Calculated properties

Sr5NpN5 (C2) was studied in r2SCAN, where its energy offset ΔE to the next same-spin valence band equals 0.08 eV.
Within r2SCAN+U, the (100) facet of Cu2Ta4O11 (C2/c) (remark: perhaps lowered by a distortion) is found to have a surface energy γ of 1.16 J m-2.
Within r2SCAN, La4SeS3Cl4 (Pm) is found to have a volume of 24.4 A^3/atom.
ScRhPdZn (F-43m) was studied in r2SCAN, where its ε″ (interband, 3 eV) equals 9.6 and its ε″ (interband, 5 eV) equals 12.